First-principles data

monoclinic Y₂Be₂SiO₇ (P2₁) by r2SCAN -> cell volume V 256.1 Å³, number of atoms in the cell 24, volume per atom 10.67 Å³